Computed values

Within r²SCAN, RbPbLu4Te4 (P-3m1) is found to have a net moment per formula unit of 0.00 μB.
KNaBaSrIr6Ge6 (Pmm2) was studied in r²SCAN, where its magnetic moment equals 0.00 μB/formula unit.
Within GGA-PBE, KNO3 (R3m) is found to have a total spin moment per formula unit of 0.00 μB.
Within AM05, Rb3RhO4 (I4/mmm) (remark: other calculations of this phase find no net moment) is found to have a magnetic moment per formula unit of 1.99 μB.